According to r²SCAN+SOC, Mg1 Ti1 Zn1 [P4/nmm, No. 129] has a conventional cell volume (6 atoms) of 105.0 Å³.

At the hybrid DFT (HSE06) level, Cu1 O24 Sc4 Ta7 [P2, No. 3] shows a conventional cell volume (36 atoms) of 419.4 Å³.

According to hybrid DFT (HSE06), ordered Al1.5In0.5O3 [C2/m, No. 12] has a conventional cell volume (40 atoms) of 391.0 Å³ and a volume per atom of 9.775 Å³.

At the DFT (r2SCAN) level, Ni1 O3 Sc1 [Pnma, No. 62] (remark: doubtful: the cells may be in different spin or electronic states, so their differences needn't come from the stated change) shows a conventional cell volume of 190.9 Å³, a number of atoms in the cell of 20 and a volume per atom of 9.546 Å³.

According to DFT (PBEsol), ZrPd6Ge3Si3 [P-6m2] has a conventional cell volume of 201.1 Å³ and a number of formula units Z of 1.

According to PET-OMAD-S (machine-learned potential), In2B2NSb3 [P3m1] has a conventional cell volume of 164.1 Å³ and a number of atoms in the cell of 8.

According to r²SCAN+rVV10, As2 Na8 Po1 [Immm, No. 71] has a conventional cell volume (22 atoms) of 549.1 Å³.

According to SCAN+rVV10, ZrS2 (zirconium disulfide) [C2/m, No. 12] has a conventional cell volume (Z = 4) of 276.6 Å³ and a volume per atom of 23.05 Å³.

At the r²SCAN+rVV10 level, K1 Nb1 Pd1 Te3 [P21/m, No. 11] shows a conventional cell volume of 332.8 Å³, a number of atoms in the cell of 12 and a volume per atom of 27.73 Å³.

According to DFT (r2SCAN), Br3 I5 Rb2 Tl2 [P4mm, No. 99] has a conventional cell volume of 527.6 Å³ and a number of formula units Z of 1.

At the PET-OMAD-S (machine-learned potential) level, CaZn2N2 [P-3m1] shows a conventional cell volume of 60.30 Å³, a number of formula units Z of 1 and a volume per atom of 12.06 Å³.

At the PET-MAD-S 1.6 (machine-learned potential) level, Al1 N1 Nb1 [P4/nmm, No. 129] shows a conventional cell volume of 79.28 Å³ and a number of atoms in the cell of 6.